With r2SCAN+rVV10, we obtain for C$_{2}$H$_{6}$BF$_{4}$N$_{5}$ (P$\bar{1}$, No. 2) a cell volume of 321.1 Å³ and a number of atoms in the cell of 36.

Calculations on CdGeO3 ilmenite (R-3) with DFT-r2SCAN yield a cell volume (hexagonal axes) of 339.9 Å³ and a number of atoms in the cell of 30.

Calculations on Al$_{2}$FeSi (P4$_{2}$/mnm, No. 136) with DFT-r2SCAN yield a cell volume (16 atoms) of 236.8 Å³ and a volume per atom of 14.80 Å³.

With r2SCAN+rVV10, we obtain for ordered CoI$_{0.5}$Br$_{2.5}$ (P4$_{1}$2$_{1}$2, No. 92) a cell volume (32 atoms) of 1019 Å³.

With DFT-PBEsol, we obtain for Mg$_{3}$BeS$_{2}$Se$_{2}$ (R3m, No. 160) a cell volume (hexagonal axes) of 527.7 Å³ and a number of formula units Z of 3.

Calculations on Ti3MoRu (Cmcm) with DFT-r2SCAN yield a cell volume (Z = 4) of 311.6 Å³.

Calculations on 2H-AgGaO2 (P63/mmc) with DFT-r2SCAN yield a cell volume (Z = 2) of 95.76 Å³ and a volume per atom of 11.97 Å³.

Calculations on ordered Hf$_{0.5}$Zr$_{0.5}$ (R$\bar{3}$m, No. 166) with r2SCAN+D4 yield a cell volume (hexagonal axes, 12 atoms) of 273.1 Å³ and a volume per atom of 22.76 Å³.

With rev-vdW-DF2, we obtain for Al$_{5}$N$_{2}$As$_{3}$ (R3m, No. 160) a cell volume (hexagonal axes) of 534.9 Å³, a number of atoms in the cell of 30 and a volume per atom of 17.83 Å³.

With r2SCAN+rVV10, we obtain for cubic RbBH$_{4}$ (F$\bar{4}$3m, No. 216) a cell volume of 323.0 Å³ and a number of atoms in the cell of 24.

With DFT-PBEsol, we obtain for VTaW$_{2}$C$_{4}$ (R$\bar{3}$m, No. 166) a cell volume (hexagonal axes) of 241.4 Å³ and a number of formula units Z of 3.

Calculations on HgZnBeTe$_{3}$ (Cc, No. 9) with DFT-PBEsol yield a cell volume (Z = 4) of 661.2 Å³.

With r2SCAN+rVV10, we obtain for IrPt4Al5 (P4/mmm) a cell volume of 141.2 Å³ and a number of atoms in the cell of 10.

Calculations on Si3C (P-4m2) with DFT-r2SCAN yield a cell volume of 58.79 Å³ and a number of formula units Z of 1.

Calculations on CdPtY$_{2}$ (Fm$\bar{3}$m, No. 225) with DFT-PBEsol yield a cell volume of 358.6 Å³, a number of atoms in the cell of 16 and a volume per atom of 22.41 Å³.

With DFT-r2SCAN, we obtain for In$_{7}$La (Fm$\bar{3}$m, No. 225) a cell volume (32 atoms) of 867.8 Å³.